At the r²SCAN level, the lithium calcium hydride LiCaH3 (space group Pm-3m, no. 221) shows a cell volume V (5 atoms) of 47.03 Å³.
At the HSE level, LuPt2Al (space group Fm-3m) shows a unit cell volume (16 atoms) of 276.6 Å³ and a volume per atom of 17.29 Å³.